When MnTiF6·6H2O (space group R-3, No. 148) is calculated with r2SCAN+U+rVV10, the C11 is 18.6 GPa, the C12 is 7.6 GPa, the C13 is -3.5 GPa, the C33 is 31.0 GPa, the C44 is 7.8 GPa and the C14 is -2.5 GPa.
When titanium dioxide (101) (I41/amd) with a Ti4O5(101) (I4/m) overlayer is calculated with r2SCAN+rVV10, the minimum distance across the interface d_min is 1.96 angstrom and the dipole-induced potential shift at the interface is -1.71 eV.